AuGaSSe (space group R3m) by PBE+D3(BJ) => volume of the conventional unit cell (hexagonal axes, Z = 3) 259.3 Å³
Mn$_5$Co$_6$Sb (space group Immm) by r²SCAN => volume of the conventional unit cell 289.9 Å³, number of formula units Z 2